tetragonal intermetallic TiFe2Ir (P4/mmm) by DFT (r2SCAN) -> total magnetic moment 4.8 μB/formula unit
tetragonal La1 Na1 O1 Te1 (P4/nmm) by r2SCAN+rVV10 -> total magnetic moment 0.00 μB/formula unit
AlPO4 (Cmcm) by DFT (r2SCAN) -> total magnetic moment 0.00 μB/formula unit
triclinic Co1 Mn5 O24 P6 (P1) by r2SCAN+U -> total magnetic moment 0.00 μB/formula unit